Simulation summary

compound & theory & remark & AF thermal conductivity at 300 K [W/(m K)] & 300 K thermal diffusivity [mm²/s] \\
\hline
(MgO)$_{0.579}$(Al$_{2}$O$_{3}$)$_{0.224}$(B$_{2}$O$_{3}$)$_{0.092}$(SiO$_{2}$)$_{0.105}$ glass & r2SCAN+rVV10 & a learned potential made the glass; this method failed its lab check; its conductivities tend to be low & 1.25 & 0.514 \\